Crystal; Space group; Theory; Conventional cell volume [Å³]; Number of atoms in the cell
silver cadmium indium selenide AgCdInSe₃; C222₁; r²SCAN+rVV10; 668.2; 24